DFT results

Calculations on Sc3Mg2Zr2 (Cmmm) with r2SCAN yield an interband ε2 at 0.5 eV of 69, an interband ε2 at 0.75 eV of 46, an interband ε2 at 1 eV of 37, an interband ε2 at 1.25 eV of 29, an interband ε2 at 1.5 eV of 27 and an interband ε2 at 2 eV of 20.
With r2SCAN, we obtain for VCuSb (I4/mmm, tetragonal) an interband ε2 at 0.5 eV of 32, an interband ε2 at 0.75 eV of 28, an interband ε2 at 1 eV of 23, an interband ε2 at 1.25 eV of 18, an interband ε2 at 1.5 eV of 18 and an interband ε2 at 2 eV of 16.
Calculations on NbZn (P4/mmm, tetragonal) with r2SCAN yield an interband ε2 at 3 eV of 23 and an interband ε2 at 5 eV of 5.8.
Calculations on La2Au2Ga (P4/mbm) with r2SCAN yield an interband ε2 at 0.5 eV of 65, an interband ε2 at 0.75 eV of 46, an interband ε2 at 1 eV of 41, an interband ε2 at 1.25 eV of 32, an interband ε2 at 1.5 eV of 23 and an interband ε2 at 2 eV of 16.
Calculations on Ti4NbN4 (I4/m, tetragonal) with r2SCAN yield an interband ε2 at 0.5 eV of 62, an interband ε2 at 0.75 eV of 51, an interband ε2 at 1 eV of 41, an interband ε2 at 1.25 eV of 34, an interband ε2 at 1.5 eV of 29 and an interband ε2 at 2 eV of 26.
With r2SCAN, we obtain for CaGa2Al (Cmcm, orthorhombic) an interband ε2 at 3 eV of 19 and an interband ε2 at 5 eV of 4.5.
Calculations on TiPd4Zn3 (Pmma, orthorhombic) with r2SCAN yield an interband ε2 at 3 eV of 15 and an interband ε2 at 5 eV of 6.6.
Calculations on Sr2MgIr3Ga4 (P-4m2) with r2SCAN yield an interband ε2 at 3 eV of 9.5 and an interband ε2 at 5 eV of 4.7.